Calculated properties

compound; symmetry; functional; result
Pt3PdTe8; R-3m, #166; r2SCAN+D3(BJ); "unit cell volume (hexagonal axes, Z = 3) 966.1 Å³; volume per atom 26.83 Å³"
fergusonite lutetium orthotantalate; C2/c, #15; r2SCAN; "unit cell volume (24 atoms) 286.0 Å³; volume per atom 11.92 Å³"